DFT results

With r2SCAN, we obtain for Eu3(SeO3)2Cl2 (space group C2) a Se–O nearest-neighbor distance of 1.68 Å, a Eu–O nearest-neighbor distance of 2.47 Å and a Eu–Cl nearest-neighbor distance of 3.01 Å.
Calculations on PrAgPb (space group P63mc) with HSE06 yield a σa/τ (undoped, 300 K) of 71 ×10¹⁸ per Ω m s, a σa/τ (undoped, 600 K) of 71 ×10¹⁸ per Ω m s, a σa/τ (undoped, 900 K) of 72 ×10¹⁸ per Ω m s, an intrinsic c-axis conductivity normalised by the relaxation time τ at room temperature of 26 ×10¹⁸ per Ω m s, an intrinsic c-axis conductivity normalised by the relaxation time τ at 600 K of 28 ×10¹⁸ per Ω m s and an intrinsic c-axis conductivity normalised by the relaxation time τ at 900 K of 31 ×10¹⁸ per Ω m s.
Calculations on Al7P4Sb3 (space group R3) (-1% biaxial strain in the (11-20) plane) with HSE06 yield a calculated lowest direct band-gap energy E_dir of 2.167 eV, a harmonic average of the effective mass of holes over crystal directions of 0.337 mₑ, an energy relative to the unstrained structure of 2.320 meV per atom and an average in-plane stress (tensile positive) of -1.539 GPa.
Calculations on Ba2LaRuO6 (space group R-3) (-1% uniaxial strain along [11-20]) with HSE06 (remark: not the ground state) yield a calculated band gap of 2.21 eV.
Calculations on SrNb7O9 (space group P4/mmm) with PBEsol+DMFT yield a max. long-lived d moment (PM state) of 0.109 Bohr magnetons and a max. d-shell μ_inst of 1.579 Bohr magnetons.
With r2SCAN+rVV10, we obtain for F-43m HfPdSn(110) on R-3m AgScO2(01-12), fit 2 a work of interfacial separation of 1.74 J m-2, a shortest distance across the interface of 1.92 Å and an interface dipole of 0.410 eV.
Calculations on AuInS (space group P21/c) with r2SCAN (remark: without LO-TO splitting) yield a highest phonon wavenumber at q = 0 (without LO–TO splitting) of 302 1/cm.
With r2SCAN+rVV10, we obtain for Sr5GeSb2 (space group Pnma) an energy above the ground-state hull of 0.0 meV per atom, a cohesion energy of 3.49 eV per atom, a D_calc of 4.41 g/cm^3 and a formation energy E_f calculated with spin–orbit coupling (SOC) of -1.064 eV per atom.